B2 LiAg was studied in r2SCAN + spin-orbit coupling (remark: The undoped crystal's own electrons and holes change the coefficient by 10 μV/K or more up to 10²⁰ per cm³ at 300 K, up to 10²¹ at 600 K and up to 10²¹ at 900 K, and the second set's often at heavier doping and lower temperature too. Those values, of which some even have their sign reversed, hang on the overlap, and on giving electrons and holes the same relaxation time. r2SCAN can close a real gap. HSE06 gives these bands no gap), where its undoped Seebeck coefficient (300 K) equals -3 μV/K, its undoped Seebeck coefficient (600 K) equals -6 μV/K and its undoped Seebeck coefficient (900 K) equals -9 μV/K.